Simulation summary

At the DFT (r2SCAN) level, the 121Sb Mössbauer spectrum of Ba3SbO6 (space group P21/c) shows a δIS (Sb, rel. to InSb) of 8.07 mm/s, a Sb quadrupole interaction eQV_zz of 1.48 mm/s, an electric field gradient Vzz at Sb of -3.39 ×10²¹ V/m² and a quadrupole asymmetry parameter for antimony of 0.53. According to DFT (r2SCAN), the 121Sb Mössbauer spectrum of Zr5SiSb3 (space group P63/mcm) has a δIS (Sb, rel. to InSb) of 1.83 mm/s, a Sb quadrupole interaction eQV_zz of 3.38 mm/s, an electric field gradient Vzz at Sb of 7.70 ×10²¹ V/m² and a quadrupole asymmetry parameter for antimony of 1. According to DFT (r2SCAN), the 121Sb Mössbauer spectrum of CdSbS₂Cl (space group No. 62) has a δIS (Sb, rel. to InSb) of -6.54 mm/s, a Sb quadrupole interaction eQV_zz of 10.16 mm/s, an electric field gradient Vzz at Sb of -23.2 ×10²¹ V/m² and a quadrupole asymmetry parameter for antimony of 0.04. According to r2SCAN+rVV10, the 121Sb Mössbauer spectrum of Sb2SiTe4 (space group R-3m) has a δIS (Sb, rel. to InSb) of -5.88 mm/s. According to DFT (r2SCAN), the 121Sb Mössbauer spectrum of Pd₆Au₂Sb (space group No. 12) has a δIS (Sb, rel. to InSb) of 0.23 mm/s, a Sb quadrupole interaction eQV_zz of 4.21 mm/s, an electric field gradient Vzz at Sb of -9.60 ×10²¹ V/m² and a quadrupole asymmetry parameter for antimony of 0.79.